Computed values

[rev-vdW-DF2] CdI2-type HfSe2, +3% uniaxial strain along [1-100]: mean electron mass = 0.41 m_e
[r2SCAN+rVV10] BaHgBr4 (I41/a): mean electron mass = 0.46 m_e
[DFT (r2SCAN)] Au1 Ir1 Se2 (R-3m, rhombohedral): mean electron mass = 0.32 m_e
[DFT (r2SCAN)] As2 Ga5 P3 (C2, monoclinic), -2% biaxial strain in the (010) plane (remark: doubtful): mean electron mass = 0.30 m_e
[r2SCAN+U] F6 Mn1 Tl2 (Fm-3m, cubic): mean electron mass = 4.70 m_e
[r2SCAN+rVV10] Bi1 Mg1 (P2_12_12_1, orthorhombic): mean electron mass = 0.09 m_e
[HISS] Hg1 Mg5 S4 Te2 (R3, rhombohedral): mean electron mass = 0.28 m_e
[r2SCAN+rVV10] LuScCCl2 (P3m1): mean electron mass = 0.54 m_e
[SCAN] HfCl4 (P2/c), -2% biaxial strain in the (001) plane: mean electron mass = 2.43 m_e
[rVV10] C8H4N2 (P2_1/c, monoclinic): mean electron mass = 2.39 m_e
[r2SCAN+rVV10] C38H30Ge2O2Pt (P-1): mean electron mass = 23.00 m_e
[rVV10] O1 S2 Y2 (P4/nmm, tetragonal), on the lattice of Bi2OS2 (remark: doubtful: the gap is so narrow that the bands may be inverted): mean electron mass = 0.42 m_e
[DFT (r2SCAN)] K2BeO2 (P21/c): mean electron mass = 0.48 m_e
[hybrid DFT (HSE06)] K2NiF4-type Ca2GeO4, +1.5% biaxial strain in the (001) plane, other dimensions held: mean electron mass = 0.40 m_e
[rVV10] CI3F3Si (C2/m): mean electron mass = 1.03 m_e
[r2SCAN+rVV10] Cl6 Cs4 Pb1 (R-3c, rhombohedral): mean electron mass = 1.10 m_e
[r2SCAN+rVV10] C7H11CuI2N2 (C2/m, monoclinic): mean electron mass = 2.40 m_e
[r2SCAN+rVV10] Br1 Cl1 N2 Ti2 (Pmm2, orthorhombic): mean electron mass = 0.45 m_e
[DFT (r2SCAN)] Cs8 Hf1 Mo6 O24 (C2/m, monoclinic): mean electron mass = 9.30 m_e
[WC] Cs1 Ge1 Hg1 Rb1 Se4 (I222, orthorhombic): mean electron mass = 0.46 m_e
[v2-sregTM] Se8 Sn3 Zr1 (P-3m1, trigonal): mean electron mass = 0.46 m_e
[PBEsol+D3(BJ)-ATM] Cd4 S1 Se2 Te1 (P-4m2, tetragonal): mean electron mass = 0.06 m_e
[r2SCAN+rVV10] CsBa2SnS4Cl (I4/mcm): mean electron mass = 0.70 m_e
[r2SCAN+rVV10] Ba2 Si2 Te5 (Pna2_1, orthorhombic): mean electron mass = 0.59 m_e